DFT results

| compound | space group | functional | remark | result |
|---|---|---|---|---|
| K2Ca4Si8O21 | P-1 | DFT (r2SCAN) | - | unit cell volume 480.9 Å³; number of atoms in the cell 35 |
| Rh3W | P6_3/mmc, no. 194 | DFT (r2SCAN) | - | conventional cell volume (Z = 2) 112.3 Å³ |
| MnNi | P4/mmm | DFT (LDA) | - | unit cell volume (Z = 1) 21.00 Å³; volume per atom 10.50 Å³ |
| ErEu2Ge2Rh2 | Pbcm, no. 57 | PBE+U | - | volume of the conventional unit cell (Z = 4) 630.0 Å³ |
| AgAl16Cu15S8Se24 | P1, no. 1 | B3LYP | - | unit cell volume 1419 Å³; number of formula units Z 1; volume per atom 22.17 Å³ |
| Fe2Mn4Si3 | Amm2, no. 38 | DFT (r2SCAN) | - | unit-cell volume 224.5 Å³; number of formula units Z 2 |
| Hf9N12Sc2 | R-3m, no. 166 | DFT (r2SCAN) | - | volume of the unit cell (hexagonal axes) 812.8 Å³; number of formula units Z 3 |
| ordered Mg0.5Zn0.5O | R-3m, no. 166 | SevenNet-0 (machine-learned potential) | - | cell volume (hexagonal axes, 12 atoms) 119.1 Å³; volume per atom 9.926 Å³ |
| Cl9Rb3W2 | P6_3/mmc, no. 194 | HSEsol | - | unit-cell volume 752.6 Å³; number of formula units Z 2 |
| HfN | P-62m, no. 189 | DFT-PBEsol | - | unit cell volume (6 atoms) 74.93 Å³ |
| FePS3 | C2/m, no. 12 | optB88-vdW | not the ground state | cell volume (Z = 4) 393.2 Å³ |
| Ta5W | P4/mmm, no. 123 | PET-OMat-S (machine-learned potential) | - | volume of the unit cell 107.1 Å³; number of formula units Z 1 |